| Compound | Symmetry | Case | Theory | Remark | Result |
|---|---|---|---|---|---|
| RbCuMoCl6 | C2 | - | r2SCAN+U+rVV10 | - | net magnetization 0.0 μB per atom |
| Mn2Pt3Ta | P4/mmm | - | DFT-r2SCAN | - | modulus of rigidity (G) 103 GPa; Young's modulus of elasticity 264 GPa; Poisson ratio (ν) 0.28; calculated density 15.9 g/cc; K 201 GPa; AU 0.50 |
| As2Ba2Na3PSr | Amm2 | - | DFT-HSE06 | - | computed band gap Eg 1.6 eV |
| Nb3Au2 | I4/mmm | - | DFT-r2SCAN | - | reflectance at 450 nm 57 %; reflectance at 550 nm 57 %; reflectance at 633 nm 54 %; reflectance at 650 nm 54 % |
| AuOSbSe | P21 | - | DFT-r2SCAN | - | electron effective mass me* along the b direction 0.91 mₑ; electron m* at 9° relative to the a–b plane normal 1.4 mₑ; electron effective mass along a direction 9° from [100] 3.7 mₑ |
| orthorhombic CaTiO3(010)/tetragonal Na2HgO2(001) interface | - | - | r2SCAN+rVV10 | - | interface separation energy 0.75 J m⁻²; shortest distance across the interface 1.86 Å; interface dipole potential step ΔV 2.11 eV |
| BaSc2F8 | C2 | - | DFT-r2SCAN | - | highest longitudinal piezoelectric constant e 0.63 C/m2; maximum longitudinal piezoelectric coefficient d33* 10.3 pC/N; largest shear component of the piezoelectric strain tensor 22.2 pC/N; hydrostatic d coefficient magnitude 5.8 pC/N; maximum longitudinal piezoelectric voltage coefficient g33* 113 mV m/N; highest thickness coupling coefficient k_t² 5.8 % |
| Tl2SnGeCl6 | Cm | - | r2SCAN+rVV10 shifted to the HSE06 gap | - | photon energy hν at the 1 per micron onset of direct absorption 3.73 eV; computed onset–gap separation (E_onset − E_gap) 0.06 eV; photon energy hν at the 10 per micron onset of direct absorption 4.02 eV; 589 nm absorption coefficient due to k-conserving transitions 0.00 per μm; ideal solar conversion efficiency of a 0.5 micron thick PV cell without phonon-assisted absorption 0.5 % |
| amorphous HfO$_{2}$–SrO–ZrO$_{2}$ (67 mol% HfO$_{2}$, 24 mol% SrO, 9 mol% ZrO$_{2}$) | - | - | r2SCAN with HSE06's shift | a learned potential made the glass | computed band gap energy by the Tauc method 5.534 eV; optical constant n at 633 nm 1.988 |
| garnet Li3Nd3O12W2 | - | - | r2SCAN shifted to the HSE06 gap | 4f levels left out | n∞ 2.07; ion-clamped dielectric constant 4.28; real refractive index (589 nm) 2.12; νd 28; photon energy hν at the 1 per micron onset of direct absorption 5.11 eV; computed onset–gap separation (E_onset − E_gap) 0.32 eV |
| Al2Ni3 | Fdd2 | - | DFT-r2SCAN | - | principal EFG component Vzz at the Al site 0.95 ×10²¹ V/m²; ηQ(Al) 0.80; magnitude of the Al quadrupole coupling constant 3.37 MHz; highest NQR transition frequency for Al 0.923 MHz |
| FeSi-type osmium monosilicide | - | temperature: 600, bands: hse06, carriers: holes, doping: 19 | r2SCAN's bands fitted to HSE06's (without spin-orbit coupling) | - | HSE06 bandgap used in the calculation 1.14 eV |
| amorphous boron aluminum germanium oxide (B0.44Al0.33Ge0.23O1.615) | - | - | r2SCAN+rVV10 | a learned potential made the glass | mass density (ρ) 2.886 g/cc; Young's modulus of elasticity 64.420 GPa; cation coordination number (mean) 3.795; mean bond distance 1.638 Å; formation energy E_f -2.495 eV per atom |
| KNa2NpO4 | Fmmm | - | r2SCAN+U | - | number of electrons in occupied 2p states per O atom 4.8; centroid of the occupied O 2p PDOS (E_VBM = 0) -2.67 eV |
| amorphous Y0.7Hf0.3O1.41N0.16 deposited on 4H-SiC | - | - | r2SCAN with hybrid band edges | a learned potential made the glass | valence-band offset (4H-SiC minus Y0.7Hf0.3O1.41N0.16) 1.825 eV |
| trifluorosulfonium tetrafluoroborate | Pnma | element: S, hole: whole | DFT-r2SCAN | - | energy of the first peak relative to the first inflection point 0.4 eV |